Simulation summary

Calculations on Mg<sub>4</sub>ZnCd<sub>2</sub>O<sub>7</sub> (Cm) with r²SCAN+rVV10 yield a unit cell volume (Z = 2) of 293.5 Å³.
With PBEsol, we obtain for ScRhGaAl<sub>4</sub> (P4/mmm) a volume of the unit cell of 116.0 Å³ and a number of formula units Z of 1.